Computed values

Crystal  Method  Work per unit area to rigidly separate the interface [J/m²]  Interface distance d [Å]  WF of the contact [eV]  Change in E_vac after adding the 2D layer [eV]
monolayer SnO on Ag(111)  r2SCAN+rVV10  0.815  2.53  4.53  -0.957